Simulation summary

PET-OMAD-S+D3(BJ) (machine-learned potential) predicts that Y2S2Se (Immm) has a unit cell volume (Z = 2) of 255.8 Å³.